## Bi2(SeO3)2(SeO4) in C2/c, Bi 4f7/2 photoelectron line
HSE06 results
electron binding energy with the valence band edge Ev taken as zero: 155.57 eV

## Pd3In2Ge in P6/mmm
LDA results
atomic volume: 18.7 Å³/atom